First-principles data

Formula; Symmetry; Method; Largest screened d-shell local moment in the paramagnetic phase [Bohr magnetons]; Largest instantaneous d-shell moment m_inst [Bohr magnetons]; Effective mass enhancement
L12 TiAl3; Pm-3m; PBEsol+DMFT; 0.169; 1.655; 1.129
Ni2N; P42/mnm; PBEsol+DMFT; 0.133; 1.111; 1.446